Q: What does r2SCAN give for ZnAlSbTe in R3m, no. 160?
A: The formation energy from the elements is -0.28 eV/atom.